Computed values

osmium tetraphosphide in C222$_1$, No. 20
functional: GGA-PBEsol
transverse wave speed c$_T$ in a polycrystalline solid: 4.160 km/s
elastic-constant Debye temperature T$_D$: 551.1 K

PbF4 in Fdd2, on the lattice of ZrF4
functional: HSE06+BSE
electron–hole binding energy of the lowest direct excitonic state: 1.544 eV
optical gap (lowest bright exciton): 2.163 eV

Li$_2$PdO$_2$(001) with a MgSe(100) overlayer
functional: r2SCAN+rVV10
work of separation (WoS): 0.940 J/m²
shortest nearest-neighbor distance across the interface: 2.20 angstrom
interface dipole barrier: 1.87 eV

Sr$_2$RhTaO$_6$ in I4/m, No. 87, free holes
functional: r2SCAN with spin–orbit coupling
remark: The undoped crystal's own electrons and holes change the coefficient by 10 μV/K or more up to 10¹⁸ per cm³ at 900 K, and the second set's often at heavier doping and lower temperature too. Those values hang on the gap, and on giving electrons and holes the same relaxation time. r2SCAN usually makes a gap too narrow. HSE06 gives these bands a gap of 2.99 eV
highest power factor normalised by the relaxation time at 300 K: 22 ×10¹⁰ W/(m K² s)
highest power factor normalised by the relaxation time at 600 K: 45 ×10¹⁰ W/(m K² s)
highest power factor normalised by the relaxation time at 900 K: 59 ×10¹⁰ W/(m K² s)

Hf$_3$NiAu$_2$Al$_3$ in P$\bar{6}$2m, No. 189
functional: r²SCAN
calculated SOC-corrected band gap: 0.00 eV

BGGSe in P1, No. 1, n-type carriers
functional: r2SCAN with spin–orbit coupling
highest power factor normalised by the relaxation time at 300 K: 14 ×10¹⁰ W/(m K² s)
highest power factor normalised by the relaxation time at 600 K: 25 ×10¹⁰ W/(m K² s)
highest power factor normalised by the relaxation time at 900 K: 28 ×10¹⁰ W/(m K² s)

RuNiPtTi in F$\bar{4}$3m, No. 216
functional: r²SCAN
magnetization M: 0.35 μB per atom

YLu$_2$F$_3$Br$_6$ in C2/m, No. 12, uniaxially strained by +0.5% along [001]
functional: HSE06+D3(BJ)
calculated minimum direct band gap: 4.983 eV
total energy per atom referenced to zero strain: 0.078 meV per atom
stress along the uniaxial loading direction (positive for tension): 0.187 GPa

monolayer BiClTe stacked on monolayer MoS$_2$
functional: HSE06 with r2SCAN's spin-orbit shift
calculated E$_g$(MoS$_2$): 2.07 eV
calculated E$_g$(BiClTe): 1.54 eV

Mg$_2$ZrPd$_3$ in P4/mmm, No. 123
functional: r²SCAN
average volume per atom: 16.6 Å^3/atom

La$_2$Ir$_4$As$_3$P in P$\bar{4}$m2, No. 115
functional: r²SCAN
Re ε$_r$ at 633 nm wavelength: 7.3
ε″(633 nm): 19

arsenopyrite-type rhodium diantimonide
functional: rev-vdW-DF2
magnetization M: 0.00 μB per atom